Calculated properties

| formula | space group | system | theory | result |
|---|---|---|---|---|
| (110)-oriented cubic Li<sub>2</sub>PdIn surface | F-43m | - | PBEsol | surface energy 0.96 J/m² |
| rhombohedral Ba<sub>2</sub>MgC<sub>6</sub>O<sub>6</sub>N<sub>6</sub> | R-3 | antisite Mg on the Ba sublattice | r2SCAN with HSE06 band edges | unpaired-electron count n<sub>unp</sub> at a net charge of +1 1; unpaired-electron count n<sub>unp</sub> at a net charge of 0 0.00 |
| Sr2CaPtO6 | P21/c | - | r2SCAN | rms atomic displacement of strontium per Cartesian direction at 298 K 0.095 Å; rms atomic displacement of calcium per Cartesian direction at 298 K 0.073 Å; rms atomic displacement of platinum per Cartesian direction at 298 K 0.058 Å; rms atomic displacement of oxygen per Cartesian direction at 298 K 0.097 Å |
| monoclinic C<sub>4</sub>H<sub>11</sub>GaN<sub>2</sub>S<sub>2</sub> | P2<sub>1</sub>/c | - | r2SCAN+rVV10 | average Bader volume per N atom 11.3 Å3; average Bader volume per H atom 5.5 Å3; average Bader volume per Ga atom 12.6 Å3; average Bader volume per C atom 7.9 Å3; average Bader volume per S atom 33.0 Å3 |
| ScTi5Co6 | Immm | - | r2SCAN | ρλ product along the least favorable axis 15.3 ×10⁻¹⁶ Ω m²; spin polarisation of the current 49 % |
| tetragonal Ba<sub>2</sub>Pt<sub>3</sub>AuIn<sub>4</sub> | P-4m2 | - | r2SCAN | average Bader volume per Ba atom 26.3 Å3; average Bader volume per Pt atom 29.3 Å3; average Bader volume per Au atom 26.4 Å3; average Bader volume per In atom 20.9 Å3 |
| Sc3Ru2Zn | P4/mmm | - | r2SCAN | C11 211 GPa; C12 79.2 GPa; C13 79.5 GPa; C33 156 GPa; C44 49.5 GPa; C66 50.9 GPa |
| Co0.5Rh0.5Ga | Pm-3m | random alloy | r2SCAN | mean separation between nearest-neighbor cobalt and gallium atoms 2.52 Å; mean separation between nearest-neighbor rhodium and gallium atoms 2.57 Å |